Calculated properties

## K3Au3Sb2 (R-3m), Co on Au's site
r²SCAN+rVV10 with HSE06 band edges results
zero-phonon transition energy for electron capture by the q = +1 defect: 1.05 eV
lattice relaxation energy for electron capture by the +1 charge state: 0.14 eV
photoluminescence peak energy for radiative recombination of a conduction-band electron with the defect in charge state +1: 0.91 eV
PL band width W(300 K) for electron capture by the +1 state: 0.20 eV